Calculations on FeB-type ZrSi with r2SCAN yield a bulk elastic modulus of 149 GPa. Calculations on TaNb<sub>5</sub>W<sub>6</sub> (Immm) with r2SCAN yield an unscreened intraband plasma energy of 7.83 eV, an unscreened plasma energy (minimum over polarisation directions) of 7.59 eV, a ħω of the lowest plasmon of 14.60 eV, a −Re(ε)/Im(ε) at a wavelength of 633 nm of 0.26, a total solar absorptance of an opaque surface of 33 % and a daylight transmission at 10 nm thickness of 23 %.